Calculations on Ca1 Cu2 S4 Si1 (I-42m) with PBEsol+U+D4 yield a lowest optical phonon at the zone centre (negative if imaginary) of 57.86 cm⁻¹.